Compound & Space group & Method & Result \\
\hline
L10 PdAu & P4/mmm & EAM (force field) & unit-cell volume 31.66 Å³; number of atoms in the cell 2 \\
LiSi & Fd$\bar{3}$m & SevenNet-l3i5 (machine-learned potential) & unit-cell volume 242.8 Å³; number of atoms in the cell 16; volume per atom 15.17 Å³ \\
Zn$_2$NI & I$\bar{4}$2d & DFT-r2SCAN & unit-cell volume 313.4 Å³; number of formula units Z 4; volume per atom 19.59 Å³ \\
Rh$_2$AlB$_2$ & Cmmm & DFT-r2SCAN & unit-cell volume (Z = 2) 106.3 Å³ \\
HfCuSn & P-6m2 & DFT-r2SCAN & unit-cell volume 110.2 Å³; number of atoms in the cell 6; volume per atom 18.37 Å³ \\
γ-Si3N4 & Fd-3m & DFT-HSE06 & unit-cell volume (Z = 8) 458.6 Å³ \\
La$_3$Al$_2$GaO$_9$ & P$\bar{3}$m1 & DFT-PBE & unit-cell volume (15 atoms) 170.5 Å³ \\
Li$_2$ZnPb & F$\bar{4}$3m & DFT-r2SCAN & unit-cell volume (16 atoms) 289.1 Å³ \\
LiBaBS$_3$ & P2$_1$/c & r²SCAN+rVV10 & unit-cell volume (Z = 4) 508.6 Å³; volume per atom 21.19 Å³ \\
KCo$_2$P$_2$ & I4/mmm & DFT-r2SCAN & unit-cell volume 175.1 Å³; number of atoms in the cell 10 \\
rock-salt GeC & - & PET-MAD-S 1.6 (machine-learned potential) & unit-cell volume 81.49 Å³; number of formula units Z 4 \\
PdSi & Pm-3m & DFT-HSE06 & unit-cell volume 27.78 Å³; number of formula units Z 1 \\
SnSiNSb & P3m1 & DFT (LDA) & unit-cell volume (4 atoms) 96.32 Å³; volume per atom 24.08 Å³ \\
V2NiRh & Cmcm & DFT-r2SCAN & unit-cell volume (Z = 4) 202.4 Å³ \\
AcAgSe$_2$ & I4/mcm & r²SCAN+rVV10 & unit-cell volume (Z = 4) 397.1 Å³ \\
ReMnIr6 & P-6m2 & DFT-r2SCAN & unit-cell volume (8 atoms) 112.9 Å³ \\
CaCd$_2$Te$_3$ & Cc & r²SCAN+rVV10 & unit-cell volume (Z = 4) 899.8 Å³ \\
Sc2In2S & R-3m & DFT-r2SCAN & unit-cell volume (hexagonal axes, Z = 3) 338.7 Å³; volume per atom 22.58 Å³ \\
LaCu4In & Cmmm & DFT-r2SCAN & unit-cell volume (Z = 2) 209.2 Å³; volume per atom 17.43 Å³ \\
Sn$_2$S$_3$Se & Pmc2$_1$ & PBE+D3(BJ) & unit-cell volume (12 atoms) 279.8 Å³ \\
CsCl & Pm$\bar{3}$m & PBE+D3(BJ) & unit-cell volume (Z = 1) 71.89 Å³ \\
LaPd$_4$Al$_2$ & I4/mmm & MACE-MPA-0 (machine-learned potential) & unit-cell volume (14 atoms) 248.1 Å³; volume per atom 17.72 Å³ \\
Rb$_2$SrNpTe$_4$ & P2/m & r²SCAN+rVV10 & unit-cell volume (Z = 1) 316.2 Å³ \\
Sc2InN3 & I4/mmm & WC & unit-cell volume 141.6 Å³; number of formula units Z 2 \\
WSiC$_2$ & P6$_3$mc & SevenNet-l3i5 (machine-learned potential) & unit-cell volume 91.62 Å³; number of atoms in the cell 8 \\
TiSnS4 & Imma & DFT-PBEsol & unit-cell volume (Z = 4) 508.5 Å³; volume per atom 21.19 Å³ \\
LaRhGe & Pnma & DFT-r2SCAN & unit-cell volume 244.9 Å³; number of atoms in the cell 12 \\
Ir$_6$PtB$_3$ & P$\bar{6}$m2 & DFT-PBEsol & unit-cell volume (Z = 1) 120.2 Å³ \\
Ta$_2$SbO$_7$ & P1 & r²SCAN+rVV10 & unit-cell volume 489.2 Å³; number of atoms in the cell 40 \\
TiAuAl & I4mm & WC & unit-cell volume 96.70 Å³; number of atoms in the cell 6 \\
orthorhombic ZnGeN$_2$ & Pna2$_1$ & MACE-MPA-0 (machine-learned potential) & unit-cell volume (Z = 4) 189.5 Å³ \\
Ta$_2$GaC MAX phase & P6$_3$/mmc & PET-OMAD-S (machine-learned potential) & unit-cell volume (Z = 2) 112.1 Å³ \\